Calculated properties

According to r²SCAN, Nb4SnC2N (P-6m2) has a colour CIELAB (L*) of 77, a colour CIELAB (a*) of -1, a colour CIELAB (b*) of 3 and a colour CIELAB (C*) of 3.
At the r²SCAN level, Y3RhB7 (Cmcm) shows a colour CIELAB (L*) of 70, a colour CIELAB (a*) of 0.00, a colour CIELAB (b*) of -1 and a colour CIELAB (C*) of 1.
At the r²SCAN level, Sr5Al6 (P-6m2) shows a colour CIELAB (L*) of 77, a colour CIELAB (a*) of -1, a colour CIELAB (b*) of 3 and a colour CIELAB (C*) of 3.
According to r²SCAN, TaPd3Zn2 (P4/mmm) has a colour CIELAB (L*) of 80, a colour CIELAB (a*) of 1, a colour CIELAB (b*) of 8 and a colour CIELAB (C*) of 8.